DFT results

Calculations on Ti2NbO6 (P4_2/mnm) with r2SCAN+rVV10 yield a conventional cell volume (Z = 2) of 195.5 Å³ and a volume per atom of 10.86 Å³.
Calculations on K2MoBr2Cl4 (I4/m) with r2SCAN+U+rVV10 yield a volume of the unit cell of 495.2 Å³ and a number of atoms in the cell of 18.
Calculations on HfWO5 (Amm2) with HISS yield a unit cell volume of 194.8 Å³ and a number of formula units Z of 2.
With r2SCAN+SOC, we obtain for TiMo15 (Pm-3m) a volume of the unit cell of 249.7 Å³ and a number of formula units Z of 1.
Calculations on RhPt7 (Fm-3m) with DFT-r2SCAN yield a cell volume (32 atoms) of 487.5 Å³ and a volume per atom of 15.24 Å³.
Calculations on Zn5CdGeO8 (Immm) with DFT-r2SCAN yield a unit cell volume (Z = 2) of 324.9 Å³.
With DFT-r2SCAN, we obtain for MgZr5Zn6 (Immm) a unit cell volume of 435.4 Å³ and a number of formula units Z of 2.
Calculations on α-PbF2 with CHGNet 0.3.0 (machine-learned potential) yield a conventional cell volume (12 atoms) of 202.7 Å³ and a volume per atom of 16.89 Å³.
Calculations on ordered CdS0.5Se0.5 (R3m) with PBE+D3(BJ) yield a conventional cell volume (hexagonal axes) of 319.7 Å³ and a number of atoms in the cell of 12.
Calculations on Mn2Ir4HgGe (R-3m) with DFT-PBE yield a cell volume V (hexagonal axes) of 360.6 Å³, a number of formula units Z of 3 and a volume per atom of 15.03 Å³.
With DFT-r2SCAN, we obtain for Mn2FeNiBe4 (P4/mmm) a volume of the unit cell of 76.64 Å³, a number of atoms in the cell of 8 and a volume per atom of 9.580 Å³.
With DFT-PBEsol, we obtain for Nb5C2N3 (P-6m2) a unit cell volume of 108.9 Å³ and a number of atoms in the cell of 10.
Calculations on ScTiCu4GeAl (P4/mmm) with AM05 yield a volume of the unit cell (8 atoms) of 109.9 Å³.
With DFT-r2SCAN, we obtain for PdNiAs (P-62m) a unit cell volume of 124.0 Å³ and a number of formula units Z of 3.
Calculations on LaLuAl2O6 (Imm2) with revTPSS yield a volume of the conventional unit cell of 206.0 Å³, a number of formula units Z of 2 and a volume per atom of 10.30 Å³.
Calculations on In6GeS (P-6m2) with MACE-MPA-0 (machine-learned potential) yield a unit cell volume (8 atoms) of 248.2 Å³.
With DFT-PBEsol, we obtain for Mo2ReSi (P42/mmc) a unit cell volume of 113.8 Å³ and a number of atoms in the cell of 8.
Calculations on YCu (Cmcm) with DFT-r2SCAN yield a conventional cell volume of 172.3 Å³ and a number of atoms in the cell of 8.
With DFT-PBE, we obtain for NaLiSc2Te4 (P4/mmm) a volume of the conventional unit cell of 212.7 Å³ and a number of formula units Z of 1.
Calculations on ordered Ba0.5Sr0.5Tl2O2 (P2/m) with SevenNet-0+D3(BJ) (machine-learned potential) yield a unit cell volume (10 atoms) of 221.3 Å³.
Calculations on LaYO2Te (I4mm) with SevenNet-l3i5 (machine-learned potential) yield a cell volume of 211.0 Å³ and a number of atoms in the cell of 10.
Calculations on NaBeH3 (P21/c) with DFT-r2SCAN yield a unit cell volume of 214.6 Å³ and a number of formula units Z of 4.
Calculations on KNaAg2GeS4 (F222) with r2SCAN+rVV10 yield a cell volume V (Z = 8) of 1662 Å³ and a volume per atom of 23.08 Å³.
Calculations on LiSnN (P6_3mc) with r2SCAN+rVV10 yield a volume of the conventional unit cell of 89.88 Å³, a number of formula units Z of 2 and a volume per atom of 14.98 Å³.
Calculations on ordered ReGa0.5Al0.5Si (P4mm) with DFT-r2SCAN yield a unit cell volume of 81.12 Å³ and a number of atoms in the cell of 6.
With DFT-r2SCAN, we obtain for Pd2ZnIn2 (P-3m1) a unit cell volume of 92.10 Å³ and a number of atoms in the cell of 5.
With r2SCAN+rVV10, we obtain for Lu2Pt (Pnma) a unit cell volume of 272.8 Å³ and a number of atoms in the cell of 12.
Calculations on Cs2Cu2SnTe4 (C222) with r2SCAN+rVV10 yield a unit cell volume of 599.8 Å³, a number of atoms in the cell of 18 and a volume per atom of 33.32 Å³.
With DFT-HSE06, we obtain for TiNiCuSi2 (I-4m2) a volume of the conventional unit cell of 130.0 Å³ and a number of atoms in the cell of 10.
With DFT (LDA), we obtain for Ru5Co (P-6m2) a volume of the unit cell (6 atoms) of 75.96 Å³.
With MS1, we obtain for Ti2InSi (P4/mmm) a conventional cell volume (4 atoms) of 66.73 Å³.
With optB88-vdW, we obtain for TaSe2H (Cm) a cell volume V (8 atoms) of 139.3 Å³.